## GaAl2P2As in Cm
PET-OMat-S (machine-learned potential) results
GH: 44.94 GPa
polycrystalline Young's modulus (Hill): 112.2 GPa
Poisson's ratio (Voigt–Reuss–Hill average): 0.248
Vickers hardness (empirical model): 6.786 GPa
polycrystalline longitudinal elastic wave velocity vl: 6.359 km/s
polycrystalline shear wave velocity: 3.680 km/s